First-principles data

[r2SCAN+rVV10 shifted to the HSE06 gap] C16H28O2S2Si4 (space group P-1, no. 2): direct absorption onset at α = 1 μm⁻¹ = 4.90 eV, theoretical absorption onset relative to the band gap = 0.15 eV, direct absorption onset at α = 10 μm⁻¹ = 4.95 eV, linear absorption coefficient (direct transitions, 589 nm) = 0.00 per μm, ideal solar cell efficiency for a 0.5 μm thick absorber with direct absorption only = 0.0 %
[DFT-r2SCAN] RhPdBi (space group P4/nmm): distance between the nearest rhodium and bismuth atoms = 2.73 angstrom, distance between the nearest palladium and bismuth atoms = 2.75 angstrom
[DFT-r2SCAN] BeB2O4 (space group Pc, no. 7): total magnetic moment per atom = 0.00 μB/atom
[DFT-r2SCAN] A15 V3Au (space group Pm-3n, no. 223): upper limit of the phonon spectrum = 284 cm-1, mean vibrational frequency = 179 cm-1, Debye temperature Θ_D based on the mean phonon frequency ⟨ω⟩ = 344 K, width of the largest phonon bandgap = 18 cm-1, vibrational energy at 0 K = 33.4 meV per atom, isochoric specific heat capacity (298 K) = 0.266 J g⁻¹ K⁻¹
[DFT-r2SCAN] Zn5S4Te (space group P3m1, no. 156), -2% uniaxial strain along [1-100]: elastic strain energy = 2.393 meV per atom, axial stress under uniaxial loading (tensile positive) = -1.791 GPa
[DFT-r2SCAN] Mg2Ir3Sn (space group Cmmm, no. 65): ħω_p = 5.69 eV, Fermi velocity v_F (rms) = 9.85 ×10⁵ m/s, λ × ρ_0 = 15.4 ×10⁻¹⁶ Ω m², minimum plasma frequency = 5.43 eV, ħω_p (max) = 5.94 eV, resistivity × MFP along the best axis = 13.8 ×10⁻¹⁶ Ω m²
[BEEF-vdW] Y3AuAl3Ge2 (10-10) (space group P-62m, no. 189), 18.1 Å film (remark: doubtful: it includes the strain energy of another functional's geometry): E_surf = 1.05 J/m²
[DFT-r2SCAN] Au2AgZn4 (space group C2/m, no. 12): volume per atom = 16.6 Å3/atom
[DFT-r2SCAN] HfSe2 (space group I-42d, no. 122): volume per atom = 33.5 Å3/atom
[DFT-r2SCAN] YZr7 (space group Fm-3m, no. 225) (remark: metallic, and in good metals electrons carry most of the heat): ratio of bulk modulus to shear modulus = 2.59, longitudinal sound velocity = 4.43 km/s, speed of sound (transverse waves) = 2.24 km/s, Debye sound velocity v_D = 2.51 km/s, θ_D = 258 K, κ_min = 0.59 W m-1 K-1
[r2SCAN+rVV10] a-Hf–Zr–Al–O (18.4 at.% Hf, 11.2 at.% Zr, 4.4 at.% Al and 65.9 at.% O) (remark: a learned potential made the glass): density = 7.55 g/cm^3
[PET-OMAD-S (machine-learned potential)] fluorite-type PtSn2 (space group Fm-3m), +1.2% biaxial strain in the (110) plane: elastic strain energy = 1.084 meV per atom, mean in-plane stress σ_∥ (positive = tensile) = 0.736 GPa
[DFT-HSE06] cubic perovskite MgCoH3: theoretical E_g^dir = 3.59 eV
[DFT-r2SCAN] Ag5Ga3 (space group Pmm2, no. 25): real part of the dielectric function at 633 nm = -24, ε″(633 nm) = 16
[DFT-r2SCAN] CrB-type ZrSi: ħω_p = 3.64 eV, Fermi velocity v_F (rms) = 6.12 ×10⁵ m/s, λ × ρ_0 = 23.8 ×10⁻¹⁶ Ω m², minimum plasma frequency = 3.36 eV, ħω_p (max) = 3.95 eV, resistivity × MFP along the best axis = 21.4 ×10⁻¹⁶ Ω m²
[r2SCAN+U] RbFeCl3·2H2O (space group Pcca, no. 54): V_zz(Rb) = -2.59 ×10²¹ V/m², (V_xx − V_yy)/V_zz at the Rb site = 0.15, Rb NQCC (absolute value) = 8.35 MHz, frequency of the uppermost Rb NQR line = 4.19 MHz, V_zz(Fe) = 19.1 ×10²¹ V/m², (V_xx − V_yy)/V_zz at the Fe site = 0.19
[PBEsol0] Cu3AgGa2Al2Te8 (space group C2, no. 5), -0.8% biaxial strain in the (001) plane: theoretical smallest direct gap = 1.604 eV
[DFT-HSE06] SrCuGe (space group P63/mmc), (11-20) surface, 4.1 Å film: average DOS within approximately ±0.2 eV of the Fermi level = 0.566 states/eV per atom
[DFT-r2SCAN] LaRu2AlC (space group Cmcm, no. 63): unscreened Drude plasma energy = 3.56 eV, unscreened plasma energy (minimum over polarisation directions) = 2.50 eV, energy of the lowest plasmon mode = 15.09 eV, quasi-static Q_LSPR (−ε_1/ε_2) at 633 nm = 0.04, solar-weighted absorptance of an optically thick sample = 43 %, light transmittance τ_v of a 10 nm layer = 26 %
[DFT-r2SCAN] ZrAuAl (space group P-6m2): Al NQCC (absolute value) = 8.24 MHz, frequency of the uppermost Al NQR line = 2.47 MHz
[r2SCAN+rVV10] a-Ta–Nb–Bi–O (15.2 at.% Ta, 9.1 at.% Nb, 6.1 at.% Bi and 69.7 at.% O) (remark: a learned potential made the glass): specific heat capacity in the harmonic approximation at 100 K = 0.145 J g⁻¹ K⁻¹, specific heat capacity in the harmonic approximation at 150 K = 0.206 J g⁻¹ K⁻¹, specific heat capacity in the harmonic approximation at 200 K = 0.253 J g⁻¹ K⁻¹, specific heat capacity in the harmonic approximation at 250 K = 0.289 J g⁻¹ K⁻¹, specific heat capacity in the harmonic approximation at room temperature = 0.315 J g⁻¹ K⁻¹, specific heat capacity in the harmonic approximation at 400 K = 0.350 J g⁻¹ K⁻¹
[r2SCAN+rVV10] ZnSiSe3 (space group I-42d, no. 122): shear modulus G = 23 GPa, Young's modulus = 59 GPa
[DFT-r2SCAN] Fe2Ni9Ga (space group P4/mmm): V_zz(Fe) = 0.35 ×10²¹ V/m², (V_xx − V_yy)/V_zz at the Fe site = 0.00, V_zz(Ga) = 0.04 ×10²¹ V/m², (V_xx − V_yy)/V_zz at the Ga site = 0.00, Ga NQCC (absolute value) = 0.166 MHz, frequency of the uppermost Ga NQR line = 0.083 MHz
[DFT-PBEsol] Pt2AuZn (space group Pmm2, no. 25): bulk modulus B = 208 GPa